monoclinic C12H8B2I2 [C2/m]; r2SCAN+rVV10; shortest C–H bond length 1.08 Å; smallest carbon–carbon separation d_min 1.39 Å; shortest C–B bond length 1.54 Å; shortest B–I bond length 2.18 Å
monoclinic C4H16Cl4FeN2 [P2_1/c], at 1 GPa; r2SCAN+D3(BJ) (remark: without LO-TO splitting); highest phonon wavenumber at q = 0 (without LO–TO splitting) 3367 cm-1